At the DFT (PBEsol) level, tetragonal TiIrAl (I4mm) shows a cell volume of 88.06 Å³ and a number of atoms in the cell of 6.